DFT results

- RhBi2 (P21/c): HSE06 + spin-orbit coupling undoped conductivity over relaxation time (third, 300 K) 6.6 ×10¹⁸ per Ω m s, undoped conductivity over relaxation time (third, 600 K) 13 ×10¹⁸ per Ω m s, undoped conductivity over relaxation time (third, 900 K) 24 ×10¹⁸ per Ω m s
- RbYS2 (R-3m): r2SCAN+rVV10 with HSE06 band edges p type limit above valence band -0.07 eV, n type limit below conduction band -0.93 eV